{"compound": "cubic LaSe(100) on top of cubic InP(110)", "method": "r2SCAN+rVV10", "remark": "this method failed a lab check: work of separation", "work of separation [J/m²]": 1.17}
{"compound": "Y₄C₂BiSb", "space_group": "P6̄m2, hexagonal", "method": "DFT-r2SCAN", "bulk modulus [GPa]": 87}
{"compound": "Tl2HgSnSe4", "space_group": "I-42m", "method": "r2SCAN+rVV10 and r2SCAN", "remark": "signs depend on the cell's orientation", "piezoelectric strain coefficient (d14) [pC/N]": 18.1, "piezoelectric strain coefficient (d36) [pC/N]": 19.6}
{"compound": "Sc3Cu2Zn", "space_group": "P4/mmm", "method": "DFT-r2SCAN", "volume [Å³ per atom]": 17.5}
{"compound": "ErB₂C₂(112)", "space_group": "P4/mbm, tetragonal", "method": "DFT-r2SCAN", "work function [eV]": 2.71}
{"compound": "Cs₃CeAc₂Te₆", "space_group": "C2/m, monoclinic", "method": "r2SCAN+rVV10", "distance to the next valence band of its spin [eV]": 0.83, "distance to the valence top of the other spin [eV]": 0.80}
{"compound": "AgAu₇In₂Sb₂", "space_group": "C2/m, monoclinic", "method": "DFT-r2SCAN", "mean interband ε2 from 800 to 2500 nm": 63}
{"compound": "LiAg₂PS₄", "space_group": "I4̄2m, tetragonal", "system": "Cl_{S}, optimal growth conditions for forming the defect", "method": "r2SCAN with HSE06 band edges", "formation energy with Fermi level at valence band top (charge +1) [eV]": 0.58, "formation energy with Fermi level at valence band top (charge 0) [eV]": 1.62, "formation energy with Fermi level at valence band top (charge -1) [eV]": 2.87}